CoRhAl3 (P3m1) | DFT-PBEsol | unit-cell volume: 71.40 Å³ | number of atoms in the cell: 5 | volume per atom: 14.28 Å³
Nb3Rh (Pm-3n) | DFT (LDA) | unit cell volume: 131.4 Å³ | number of atoms in the cell: 8
C3S2 (Cmce) | rev-vdW-DF2 | unit cell volume: 416.6 Å³ | number of formula units Z: 4 | volume per atom: 20.83 Å³
Rb3NaNb4(PO4)8 (P1) | DFT-HSE06 | unit cell volume: 788.2 Å³ | number of atoms in the cell: 48
Pd2InAs (Pmn2_1) | DFT (LDA) | cell volume V: 136.2 Å³ | number of formula units Z: 2 | volume per atom: 17.02 Å³
FeRh2In (P4/mmm) | r2SCAN+rVV10 | volume of the conventional unit cell (4 atoms): 59.47 Å³
Cs6O2ClBr (Cmmm) | DFT-PBEsol | unit cell volume: 714.1 Å³ | number of atoms in the cell: 20
Mo5Si3 (P63/mcm) | DFT-r2SCAN | cell volume V: 230.4 Å³ | number of atoms in the cell: 16 | volume per atom: 14.40 Å³
B5N3Sb2 (Imm2) | PET-MAD-S 1.6 (machine-learned potential) | cell volume (20 atoms): 216.6 Å³
IrAgO3 (Fd-3m) | DFT (LDA) | unit cell volume (80 atoms): 979.0 Å³ | volume per atom: 12.24 Å³
Sc5AlN6 (C2/m) | SevenNet-0+D3(BJ) (machine-learned potential) | unit cell volume: 256.4 Å³ | number of formula units Z: 2 | volume per atom: 10.68 Å³
Sr2MnTiO6 (P6_3/mmc) | DFT-r2SCAN | unit cell volume: 469.2 Å³ | number of formula units Z: 4 | volume per atom: 11.73 Å³
BaGa4Zn3 (P4/mmm) | AM05 | unit cell volume (Z = 1): 158.2 Å³
A15 V3As (Pm-3n) | HISS | cell volume V: 101.1 Å³ | number of atoms in the cell: 8
AgCoF3 (P-1) | r2SCAN+U | unit cell volume: 138.9 Å³ | number of atoms in the cell: 10 | volume per atom: 13.89 Å³
rock-salt gallium monophosphide | DFT-r2SCAN | unit cell volume: 133.8 Å³ | number of formula units Z: 4
Na3ScMo2O6 (C2/m) | r2SCAN+U | unit cell volume (24 atoms): 279.6 Å³
manganese gallium nitride (Pm-3m) | DFT (LDA) | unit-cell volume (Z = 1): 50.38 Å³
GeH3Cl (Cmc21) | MACE-MPA-0+D3(BJ) (machine-learned potential) (remark: doubtful: it relaxed to a cell whose proportions differ from the given one's by over 8%) | cell volume V: 347.8 Å³ | number of atoms in the cell: 20
PdSc2RuTe2 (P-4m2) | optB86b-vdW | unit-cell volume: 125.6 Å³ | number of formula units Z: 1 | volume per atom: 20.93 Å³
NaLa7Bi7IO32 (P2) | DFT-r2SCAN | unit cell volume: 707.0 Å³ | number of formula units Z: 1
Ta4W2Mo3 (P-3m1) | DFT-r2SCAN | unit cell volume: 149.3 Å³ | number of atoms in the cell: 9
Sc6Ge2TeS3 (C2/m) | DFT-r2SCAN | unit cell volume: 483.8 Å³ | number of formula units Z: 2
HfNiCuAl (Imm2) | N12 | cell volume V (Z = 2): 111.2 Å³